Simulation summary

GGA-PBEsol predicts that LaRuBiO6 in P312 (remark: another spin order may be lower) has a net magnetic moment of 2.00 μB per formula unit. HSE gives monoclinic InGaAl2O6 in C2/c a net magnetic moment of 0.00 μB per formula unit. LAK predicts that K2LiMnF6 in Fm-3m (remark: another spin order may be lower) has a net magnetic moment of 4.0 μB per formula unit. r²SCAN predicts that ZrTi3As4 in P3m1 has a net magnetic moment of 0.00 μB per formula unit.